Computed values

LaAlH6 (R-3m, no. 166) | r2SCAN | magnetic moment 0.0 μB per atom
BaRh2Ge2 (I4/mmm, no. 139) | PBE | magnetic moment 0.0 μB per atom
NbO-type MoN | r2SCAN | magnetic moment 0.0 μB per atom
Cu2ZrBr6 (R-3, no. 148) | r²SCAN+rVV10 | magnetic moment 0.0 μB per atom
Sc2HfZr4Ir3 (P4/mbm, no. 127) | r2SCAN | magnetic moment 0.0 μB per atom
LiCaInF6 (P-31c, no. 163) | r2SCAN | magnetic moment 0.0 μB per atom
Rb2MnBr4 (I4/mmm) | r²SCAN+U | magnetic moment 0.0 μB per atom
avogadrite (KBF4) (Pnma, no. 62) | r²SCAN+rVV10 | magnetic moment 0.0 μB per atom